| Crystal | Symmetry | Theory | Magnetic moment per formula unit [μB] |
|---|---|---|---|
| MgOSr₃ | Pm3̄m | r2SCAN+rVV10 | 0.34 |